According to r2SCAN, Ge3SiO8 (P3221) (remark: signs depend on the cell's orientation) has an ions' part of the Pockels coefficient (r11) of 0.16 pm/V and an ions' part of the Pockels coefficient (r41) of -0.15 pm/V.
According to r2SCAN, RbVO2(SO4) (P212121) (remark: signs depend on the cell's orientation) has an ions' part of the Pockels coefficient (r63) of -0.76 pm/V, an ions' part of the Pockels coefficient (r41) of -0.75 pm/V and an ions' part of the Pockels coefficient (r52) of -0.36 pm/V.
According to r²SCAN and r²SCAN+rVV10, Ge$_2$SeS (Pmc2$_1$) (remark: signs depend on the cell's orientation) has an ions' part of the Pockels coefficient (r33) of -6.09 pm/V, an ions' part of the Pockels coefficient (r23) of -1.28 pm/V, an ions' part of the Pockels coefficient (r42) of -0.98 pm/V, an ions' part of the Pockels coefficient (r51) of -0.81 pm/V and an ions' part of the Pockels coefficient (r13) of -0.34 pm/V.
According to r2SCAN, wurtzite LaN (P63mc) (remark: signs depend on the cell's orientation) has an ions' part of the Pockels coefficient (r33) of -5.76 pm/V, an ions' part of the Pockels coefficient (r13) of 5.73 pm/V and an ions' part of the Pockels coefficient (r51) of 1.43 pm/V.
According to r²SCAN and r²SCAN+rVV10, AgIn$_5$Se$_8$ (P-42m) (remark: signs depend on the cell's orientation) has an ions' part of the Pockels coefficient (r41) of 1.21 pm/V and an ions' part of the Pockels coefficient (r63) of 1.13 pm/V.
According to r²SCAN and r²SCAN+rVV10, HgCd$_3$S$_4$ (P-43m) (remark: signs depend on the cell's orientation) has an ions' part of the Pockels coefficient (r41) of -3.01 pm/V.
According to r²SCAN and r²SCAN+rVV10, ZnInAlSe$_4$ (I-4) (remark: signs depend on the cell's orientation) has an ions' part of the Pockels coefficient (r63) of -1.03 pm/V, an ions' part of the Pockels coefficient (r41) of -0.13 pm/V, an ions' part of the Pockels coefficient (r51) of 0.03 pm/V and an ions' part of the Pockels coefficient (r13) of -0.04 pm/V.
According to r2SCAN, Sr$_2$Al$_2$GeO$_7$ (P2$_1$) (remark: signs depend on the cell's orientation) has an ions' part of the Pockels coefficient (r43) of 0.40 pm/V, an ions' part of the Pockels coefficient (r12) of -0.23 pm/V, an ions' part of the Pockels coefficient (r41) of -0.18 pm/V, an ions' part of the Pockels coefficient (r22) of -0.11 pm/V, an ions' part of the Pockels coefficient (r52) of -0.01 pm/V and an ions' part of the Pockels coefficient (r63) of 0.02 pm/V.
According to r2SCAN, YAgSeS (P2$_1$) (remark: signs depend on the cell's orientation) has an ions' part of the Pockels coefficient (r22) of 0.20 pm/V, an ions' part of the Pockels coefficient (r61) of -0.26 pm/V, an ions' part of the Pockels coefficient (r43) of 0.54 pm/V, an ions' part of the Pockels coefficient (r52) of 0.74 pm/V, an ions' part of the Pockels coefficient (r63) of 0.73 pm/V and an ions' part of the Pockels coefficient (r32) of 0.18 pm/V.
According to r2SCAN, AgBS$_2$ (P2$_1$) (remark: signs depend on the cell's orientation) has an ions' part of the Pockels coefficient (r43) of -0.96 pm/V, an ions' part of the Pockels coefficient (r32) of -1.40 pm/V, an ions' part of the Pockels coefficient (r22) of 0.37 pm/V, an ions' part of the Pockels coefficient (r12) of 2.45 pm/V, an ions' part of the Pockels coefficient (r63) of 1.52 pm/V and an ions' part of the Pockels coefficient (r61) of 1.70 pm/V.
According to r2SCAN, TiP$_2$S$_6$ (Fdd2) (remark: signs depend on the cell's orientation) has an ions' part of the Pockels coefficient (r23) of 4.16 pm/V, an ions' part of the Pockels coefficient (r33) of -4.91 pm/V, an ions' part of the Pockels coefficient (r42) of 2.77 pm/V, an ions' part of the Pockels coefficient (r13) of 3.98 pm/V and an ions' part of the Pockels coefficient (r51) of 1.25 pm/V.
According to r2SCAN, Li$_2$B$_{10}$H$_{10}$ (P6$_4$22) (remark: signs depend on the cell's orientation) has an ions' part of the Pockels coefficient (r41) of 0.03 pm/V.
According to r2SCAN, wurtzite-stannite Cu$_2$HgSiS$_4$ (remark: signs depend on the cell's orientation) has an ions' part of the Pockels coefficient (r33) of 1.66 pm/V, an ions' part of the Pockels coefficient (r51) of -1.75 pm/V, an ions' part of the Pockels coefficient (r13) of -0.95 pm/V, an ions' part of the Pockels coefficient (r23) of -1.54 pm/V and an ions' part of the Pockels coefficient (r42) of -1.25 pm/V.
According to r2SCAN, Mg3CdS4 (P-43m) (remark: signs depend on the cell's orientation) has an ions' part of the Pockels coefficient (r41) of 0.03 pm/V.
According to r²SCAN and r²SCAN+rVV10, Cu2MgSiTe4 (#121) (remark: signs depend on the cell's orientation) has an ions' part of the Pockels coefficient (r63) of -0.41 pm/V and an ions' part of the Pockels coefficient (r41) of 0.04 pm/V.
According to r2SCAN, La$_4$NS$_3$Cl$_3$ (P6$_3$mc) (remark: signs depend on the cell's orientation) has an ions' part of the Pockels coefficient (r33) of -3.09 pm/V, an ions' part of the Pockels coefficient (r13) of 0.57 pm/V and an ions' part of the Pockels coefficient (r51) of 0.06 pm/V.
At the r2SCAN level, La$_2$AgAlS$_5$ (Cmc2$_1$) (remark: signs depend on the cell's orientation) shows an ions' part of the Pockels coefficient (r23) of 0.55 pm/V, an ions' part of the Pockels coefficient (r42) of 0.46 pm/V, an ions' part of the Pockels coefficient (r33) of 0.76 pm/V, an ions' part of the Pockels coefficient (r13) of 0.53 pm/V and an ions' part of the Pockels coefficient (r51) of 0.15 pm/V.
At the r2SCAN level, AgCu$_2$TaS$_4$ (P-42m) (remark: signs depend on the cell's orientation) shows an ions' part of the Pockels coefficient (r63) of -0.11 pm/V and an ions' part of the Pockels coefficient (r41) of -0.37 pm/V.
According to r²SCAN and r²SCAN+rVV10, Ba$_4$PdP$_2$ (I-42d) (remark: signs depend on the cell's orientation) has an ions' part of the Pockels coefficient (r63) of -0.70 pm/V and an ions' part of the Pockels coefficient (r41) of 0.59 pm/V.
According to r²SCAN and r²SCAN+rVV10, MgCd$_7$Te$_8$ (F-43m) (remark: signs depend on the cell's orientation) has an ions' part of the Pockels coefficient (r41) of -0.70 pm/V.
At the r²SCAN and r²SCAN+rVV10 level, SrSe$_3$ (P-42$_1$m) (remark: signs depend on the cell's orientation) shows an ions' part of the Pockels coefficient (r63) of 1.17 pm/V and an ions' part of the Pockels coefficient (r41) of -0.03 pm/V.
According to r2SCAN, Cu$_3$TaSe$_2$S$_2$ (Cmm2) (remark: signs depend on the cell's orientation) has an ions' part of the Pockels coefficient (r51) of 0.07 pm/V, an ions' part of the Pockels coefficient (r13) of 0.17 pm/V, an ions' part of the Pockels coefficient (r23) of -0.10 pm/V, an ions' part of the Pockels coefficient (r33) of -0.02 pm/V and an ions' part of the Pockels coefficient (r42) of -0.15 pm/V.
At the r2SCAN level, Zn$_3$Ti$_2$O$_7$ (Cmc2$_1$) (remark: signs depend on the cell's orientation) shows an ions' part of the Pockels coefficient (r33) of 36.6 pm/V, an ions' part of the Pockels coefficient (r42) of 20.1 pm/V, an ions' part of the Pockels coefficient (r23) of 19.1 pm/V, an ions' part of the Pockels coefficient (r13) of 10.5 pm/V and an ions' part of the Pockels coefficient (r51) of 6.04 pm/V.
At the r2SCAN level, La$_2$Mo$_3$O$_{12}$ (P-42$_1$m) (remark: signs depend on the cell's orientation) shows an ions' part of the Pockels coefficient (r63) of -2.71 pm/V and an ions' part of the Pockels coefficient (r41) of -2.50 pm/V.
At the r2SCAN level, CaAlPO (Pmc21) (remark: signs depend on the cell's orientation) shows an ions' part of the Pockels coefficient (r33) of 0.75 pm/V, an ions' part of the Pockels coefficient (r23) of 0.89 pm/V, an ions' part of the Pockels coefficient (r13) of 0.58 pm/V, an ions' part of the Pockels coefficient (r42) of 0.44 pm/V and an ions' part of the Pockels coefficient (r51) of 0.25 pm/V.
According to r2SCAN, SrAg$_2$SiS$_4$ (I222) (remark: signs depend on the cell's orientation) has an ions' part of the Pockels coefficient (r52) of -2.40 pm/V, an ions' part of the Pockels coefficient (r41) of -1.36 pm/V and an ions' part of the Pockels coefficient (r63) of -1.16 pm/V.
At the r2SCAN level, NbCoSn half-Heusler (remark: signs depend on the cell's orientation) shows an ions' part of the Pockels coefficient (r41) of -0.99 pm/V.
At the r2SCAN level, CaMg2WN4 (Pmn21) (remark: signs depend on the cell's orientation) shows an ions' part of the Pockels coefficient (r13) of -0.29 pm/V, an ions' part of the Pockels coefficient (r51) of -0.07 pm/V, an ions' part of the Pockels coefficient (r33) of 0.10 pm/V, an ions' part of the Pockels coefficient (r42) of 0.01 pm/V and an ions' part of the Pockels coefficient (r23) of 0.06 pm/V.
At the r2SCAN level, ZnGa2GeN4 (I-42m) (remark: signs depend on the cell's orientation) shows an ions' part of the Pockels coefficient (r63) of -0.55 pm/V and an ions' part of the Pockels coefficient (r41) of -0.55 pm/V.
At the r²SCAN and r²SCAN+rVV10 level, HgCd7Te8 (F-43m) (remark: signs depend on the cell's orientation) shows an ions' part of the Pockels coefficient (r41) of 1.24 pm/V.
At the r²SCAN and r²SCAN+rVV10 level, Mg$_2$CdTe$_3$ (Cc) (remark: signs depend on the cell's orientation) shows an ions' part of the Pockels coefficient (r33) of 0.45 pm/V, an ions' part of the Pockels coefficient (r21) of 0.27 pm/V, an ions' part of the Pockels coefficient (r62) of 0.20 pm/V, an ions' part of the Pockels coefficient (r11) of -0.16 pm/V, an ions' part of the Pockels coefficient (r23) of -0.16 pm/V and an ions' part of the Pockels coefficient (r42) of -0.15 pm/V.
At the r²SCAN and r²SCAN+rVV10 level, CHKN$_2$ (P2$_1$2$_1$2$_1$) (remark: signs depend on the cell's orientation) shows an ions' part of the Pockels coefficient (r41) of 0.44 pm/V, an ions' part of the Pockels coefficient (r63) of 0.43 pm/V and an ions' part of the Pockels coefficient (r52) of 0.42 pm/V.